Task: estimate the r2SCAN result for ScCo3B (Pm-3m).
Answer: cell volume 56.03 Å³ and number of formula units Z 1

Task: estimate the r2SCAN+rVV10 result for Y2NBr3 (C2/m).
Answer: cell volume 610.3 Å³ and number of formula units Z 4